* CeOs2 (Fd-3m): r2SCAN meta-GGA DOS at the Fermi level 0.90 per eV per atom
* Rh7Mg4As6 (Im-3m, #229): r2SCAN meta-GGA plasma energy 2.50 eV, root-mean-square Fermi velocity 3.29 ×10⁵ m/s, bulk resistivity × electron mean free path 28.3 ×10⁻¹⁶ Ω m²
* CaBa3 (I4/mmm, #139), cell parameters taken from Ba3Sr: HSE06 hybrid DFT electronic density of states near the Fermi level (within about 0.2 eV) 1.322 states/eV per atom, ⟨vF⟩ 2.310 10⁵ m/s
* La3SbTe2 (P-3m1, #164): r2SCAN+rVV10 DOS(EF) (with SOC) 0.53 per eV per atom
* PuNa6O6 (R-3, #148): r2SCAN+U hull distance 8 meV atom⁻¹, D_calc 4.42 g/cm³
* NpLa3Rb3S8 (R-3m, #166): r2SCAN+rVV10 Np–S nearest-neighbor distance 2.73 Å, La–S nearest-neighbor distance 2.88 Å, Rb–S nearest-neighbor distance 3.36 Å
* MoICl3 (Cc, #9): r2SCAN+U+rVV10 magnetic moment 0.4 μB/atom
* jimboite (Mn3B2O6), at a temperature of 600 K: r2SCAN+U intragrain lattice thermal conductivity along a for a grain size of 100 nm 2.1 W m-1 K-1, lattice thermal conductivity κL of an individual 100 nm crystallite along the b axis 2.2 W m-1 K-1, grain-interior phonon thermal conductivity parallel to c at 100 nm grain size 1.9 W m-1 K-1
* K(110) coating on TiSi(110): r2SCAN+rVV10 W_sep 0.97 J m-2, adhesion work (no more than twice the surface energy of the metal) 0.26 J m-2, contact angle θ 0 degrees, film–substrate separation 2.33 Å
* Er2BiTe (R-3m), on the lattice of Y2BiTe: DFT (PBEsol) magnetic moment 1.3 μB/atom
* VBiMnO5 (P1, #1), Ag_Mn, 1 of 4 replaced: PBEsol+U net spin magnetic moment per cell 4.001 μ_B, maximum site-projected spin moment 4.634 μ_B
* Ti2ZnLa2O8 (P-4m2, #115): r2SCAN shifted to the HSE06 gap direct absorption onset at α = 1 μm⁻¹ 4.19 eV, computed blueshift of the absorption onset from the bandgap 0.24 eV, direct absorption onset at α = 10 μm⁻¹ 5.02 eV, α at 589 nm (direct transitions only) 0.00 per μm, ideal solar cell efficiency for a 0.5 μm thick absorber with direct absorption only 0.0 %
* CaYC4 (Cmmm), +3% uniaxial strain along [001], other dimensions held: r2SCAN meta-GGA electronic density of states near the Fermi level (within about 0.2 eV) 0.150 states/eV per atom, strain-induced change in total energy 6.290 meV atom⁻¹, tension-positive uniaxial stress 4.276 GPa
* ikunolite (Bi4S3) (R-3m): rVV10 electronic density of states near the Fermi level (within about 0.4 eV) 0.217 states/eV per atom
* ZnMoO3 (C2/c): r2SCAN+U D_calc 6.23 g/cm³, decomposition energy (negative if stable) 87 meV atom⁻¹
* HgNaF3 (R3c, #161): r2SCAN meta-GGA CBM effective mass 0.49 m0
* Ta2NiZn2O8 (C2/c, #15): r2SCAN+U c-axis electron effective mass 1.9 m0, effective mass of electrons along the crystallographic b axis 3.4 m0, electron effective mass along a 12 m0
* C8H16FeN4Na2O4S2 (P21/c, #14): r2SCAN + spin-orbit coupling bandgap (r2SCAN, SOC included) 3.35 eV
* MnC18N5H16O4 (P-1, #2), +4.5% axial strain along [001] at fixed cross-section: mBEEF magnetic moment 0.1 μB/atom
* MoMgBa2O6 (Fm-3m, #225), Mg_Ba, at the defect's most favorable μ limit: r2SCAN with HSE06 band edges (remark: further charges may be stable) formation energy at the VBM for charge state 0 2.41 eV, formation energy at the VBM for charge state -1 6.09 eV
* beta-Si3N4, (O_N + P_Si) complex: HSE06 hybrid DFT (remark: some electrons of O_N–P_Si(-4) may be the host's own; O_N–P_Si(-4) may not be converged) spin magnetic moment in the -4 charge state 0 μ_B
* Cu2Cs3Br5 (Pnma, #62): r2SCAN+rVV10 shifted to the HSE06 gap refractive index for 589 nm light polarised parallel to the a-axis 1.78, RI at 589 nm (along b) 1.81, refractive index nc at 589 nm 1.81
* CoGeON (P4/mmm, #123): r2SCAN meta-GGA D_calc 6.83 g/cm³
* VSbO3 (Pnma, #62): r2SCAN+U D_calc 6.21 g/cm³, decomposition energy (negative if stable) 174 meV atom⁻¹
* Cu6NbVTe8 (P-42m), F on Te's site, site 4n at 0.25 0.25 0.37, in the growth that favours it most: r2SCAN+rVV10 with HSE06 band edges formation energy at the VBM for charge state +1 1.87 eV, formation energy at the VBM for charge state 0 2.27 eV
* Nb2Ba2O7 (Cmc21, #36): r2SCAN with HSE06 band edges Fermi-level limit for hole doping measured upward from the top of the valence band 1.76 eV
* AlAg2BaF8 (P-1, #2): r2SCAN meta-GGA principal component of the electric field gradient at the silver site 8.13 ×10²¹ V/m², Ag quadrupolar asymmetry parameter ηQ 0.86, principal component of the electric field gradient at the barium site -12.9 ×10²¹ V/m², Ba quadrupolar asymmetry parameter ηQ 0.72, magnitude of CQ(Ba) 73.5 MHz, highest ν_NQR(Ba) 39.8 MHz
* PdPbO2 (Imma, #74): r2SCAN + spin-orbit coupling (remark: The undoped crystal's own electrons and holes change the coefficient by 10 μV/K or more up to 10¹⁹ per cm³ at 300 K, up to 10²⁰ at 600 K and up to 10²⁰ at 900 K, and the second set's often at heavier doping and lower temperature too. Those values hang on the overlap, and on giving electrons and holes the same relaxation time. r2SCAN can close a real gap. HSE06 gives these bands a gap of 0.94 eV) electrical conductivity per relaxation time σ/τ of the undoped material at 300 K 1.1 ×10¹⁸ per Ω m s, electrical conductivity per relaxation time σ/τ of the undoped material at 600 K 2.9 ×10¹⁸ per Ω m s, electrical conductivity per relaxation time σ/τ of the undoped material at 900 K 5.5 ×10¹⁸ per Ω m s
* SnO(SO4) (Pnma): HSE06, of the electrons alone, at long wavelengths refractive index anisotropy (Δn) 0.064, refractive index 1.666
* BaRu2P2 (I4/mmm): r2SCAN meta-GGA (remark: metallic, and in good metals electrons carry most of the heat) electronic heat conductivity λe at 300 K by the Wiedemann–Franz–Lorenz law 35 W m-1 K-1, B/G 1.87, longitudinal sound velocity 5.00 km s⁻¹, shear sound velocity 2.80 km s⁻¹, Debye-averaged speed of sound 3.11 km s⁻¹, ΘD 342 K, amorphous limit of the lattice thermal conductivity 0.80 W m-1 K-1
* NiCa3Ge3 (C2/m, #12): r2SCAN meta-GGA bulk modulus B0 60 GPa
* CaCs6Cl8 (R-3, #148): r2SCAN+rVV10 shifted to the HSE06 gap direct absorption onset at α = 1 μm⁻¹ 6.23 eV, computed blueshift of the absorption onset from the bandgap 0.08 eV, direct absorption onset at α = 10 μm⁻¹ 6.79 eV, α at 589 nm (direct transitions only) 0.00 per μm, ideal solar cell efficiency for a 0.5 μm thick absorber with direct absorption only 0.0 %